Ag<sub>2</sub>GaAlS<sub>4</sub> [I-4]
functional: the RPA on formation and cohesion (on r2SCAN's orbitals)
formation energy E<sub>f</sub> at the RPA level: -0.80 eV/atom
cohesive energy E<sub>coh</sub> from ACFDT-RPA: 3.59 eV/atom

Be<sub>2</sub>B<sub>2</sub>O<sub>5</sub> [C2]
functional: the RPA on formation and cohesion (on r2SCAN's orbitals)
formation energy E<sub>f</sub> at the RPA level: -2.75 eV/atom
cohesive energy E<sub>coh</sub> from ACFDT-RPA: 6.06 eV/atom

Sc2TiIr5B2 [P4/mbm]
functional: the RPA on formation and cohesion (on r2SCAN's orbitals)
remark: from hcp Ti
formation energy E<sub>f</sub> at the RPA level: -0.92 eV/atom

rock salt thorium(IV) carbide [Fm-3m]
functional: the RPA on formation and cohesion (on r2SCAN's orbitals)
formation energy E<sub>f</sub> at the RPA level: -0.39 eV/atom
expt.: formation enthalpy = -29.6 kcal/mol (298.15 K, combustion calorimetry)